Computed values

At the DFT-r2SCAN level, V2CP MAX phase (P63/mmc) shows a bulk modulus of 238 GPa.

When MnSc2S4 (spinel, Fd-3m) is measured, the density is 3.03 g/cm³ (X-ray density, X-ray diffraction). According to DFT-r2SCAN, MnSc2S4 (C2/m) has a shear modulus of 36.3 GPa, a Young's modulus of 92.1 GPa, a Poisson ratio of 0.27, a density of 3.20 g/cm³, a hydrostatic bulk modulus of 65.3 GPa and a universal anisotropy index of 0.46.

According to r2SCAN+U, thallium protactinium uranium oxide (Tl4PaU3O12) (Im-3m) has an energy above hull of 0.0 meV/atom and a density of 9.90 g/cm³.

At the DFT-r2SCAN level, the La-Y compound LaY3 (Cmcm) (remark: metallic, and in good metals electrons carry most of the heat) shows a bulk over shear modulus of 1.54, a longitudinal sound speed of 3.67 km/s, a transverse sound speed of 2.16 km/s, a mean sound speed of 2.40 km/s, a Debye temperature of 218 K and a minimum lattice thermal conductivity of 0.42 W/(m K).

At the r2SCAN+rVV10 level, Ir (111) (Fm-3m) grown on BaGeF6 (11-20) (R-3m) (remark: this method failed a lab check: work of separation) shows a work of separation of 0.47 J/m².

At the DFT-r2SCAN level, MgPd3Sb (P2/m) shows a formation energy of -0.51 eV per atom.

According to r2SCAN+rVV10, C12H14N2O10U (P-1) has an elastic constant (C11) of 23.1 GPa, an elastic constant (C12) of 8.0 GPa, an elastic constant (C13) of 10.0 GPa, an elastic constant (C22) of 20.1 GPa, an elastic constant (C23) of 8.3 GPa and an elastic constant (C33) of 22.8 GPa.

According to DFT-r2SCAN, BCaCuN (P4/nmm) has a wavelength (dip in reflectance) of 450 nm and a reflectance (dip in reflectance) of 20 %.

At the r2SCAN with HSE06 band edges level, the point defect Tl_Pb in tetrabasic lead sulfate (O8Pb5S) (Wyck. 4e, frac. coords [0.38, 0.06, 0.62]) shows a transition level above valence band (0/-1) of 1.05 eV and a transition level below conduction band (0/-1) of 2.40 eV.

According to DFT-r2SCAN, CsHO4S (P2_1/m) has an electrons per atom (filled shells, Cs 5p) of 6.0, a band centre from the valence band top (filled shells, Cs 5p) of -5.44 eV, an electrons per atom (filled shells, H 1s) of 0.4, a band centre from the valence band top (filled shells, H 1s) of -8.39 eV, an electrons per atom (filled shells, S 3p) of 1.3 and a band centre from the valence band top (filled shells, S 3p) of -5.82 eV.

According to DFT-r2SCAN, the Sc-In compound Sc5In2 (R-3m) has a states at the Fermi level of 0.82 per eV per atom.

According to DFT-r2SCAN, GeNa2O6Po (P-31c) has an energy above hull of 21 meV/atom, a cohesive energy of 4.00 eV/atom, a density of 5.53 g/cm³ and a formation energy with spin-orbit coupling of -1.406 eV/atom.

At the DFT-PBEsol level, NaCuSe (Cmme) (+2% biaxial strain in the (001) plane) shows a median energy of the optical transitions of 4.490 eV, an energy relative to the unstrained cell of 1.427 meV/atom and a mean in-plane stress, positive in tension of 0.478 GPa.

At the PBEsol + SOC level, Mg2AgAu4Zn (P4/mmm) shows a plasma energy of 7.8 eV, a root mean square Fermi speed of 1.16 ×10⁶ m/s, a coupling weighted logarithmic mean phonon energy of 8.2 meV, a coupling weighted root mean square phonon energy of 12 meV, a lambda times mean square phonon energy of 53 meV² and a phonon energy below which half of lambda lies of 7.7 meV.

According to DFT (LDA), palladium tin sulfide (PdSnS4) (C2/m) has a formation energy of -0.46 eV per atom.

At the DFT-r2SCAN level, the 193Ir Mössbauer spectrum of Y6IrSe5 (C2/m) shows an isomer shift against Ir metal (Ir) of 3.34 mm/s.

At the DFT-r2SCAN level, CaGe7N10 (Pc) shows a field gradient Vzz (Ca) of -4.30 ×10²¹ V/m², a field gradient's asymmetry (Ca) of 0.28, a quadrupole coupling size (Ca) of 4.24 MHz and a highest NQR line (Ca) of 0.902 MHz.

At the r2SCAN + SOC level, CaCoPdSi2 (I-4m2) shows an orbital moments (spins along [1 −1 0], Co) of 0.049 μB.

According to r2SCAN+rVV10, O5PuSe (P2_1/m) has a magnetisation of 0.23 T.

According to HSE12s, ordered CaS0.8Se0.2 (C2/m) has a theoretical band gap of 3.31 eV.

At the DFT-PBEsol level, the (1 0 0) surface of Mn-Fe-Sn compound MnFeSn4 (I422) (12.9 Å slab) shows a surface energy of 1.18 J/m².

According to r2SCAN with HSE06 band edges, the point defect V_S in ordered Al2CSe0.5S0.5 (I-4) (remark: further charges may be stable) has a unpaired electrons (charge +2) of 0.00, a unpaired electrons (charge +1) of 1 and a unpaired electrons (charge 0) of 0.00.

At the r2SCAN+D3(BJ) level, a freestanding sheet of Hf2S5SeTi (Cm) (number of layers: 1) shows a cleavage energy of 0.36 J/m².

At the r2SCAN+U+rVV10 level, cesium silver cobalt chloride (CsAgCo2Cl6) (C2/c) shows a formation energy of -1.19 eV per atom.